DFT results

[DFT-r2SCAN] Ag₆AlMg₅ [Immm]: formation energy relative to the convex hull = 0.0 meV atom⁻¹, atomization energy per atom = 2.64 eV/atom, total density of states (TDOS) at EF = 0.26 per eV per atom, bare Sommerfeld coefficient = 7.2 mJ/(mol K²), ρ = 6.25 g/cm3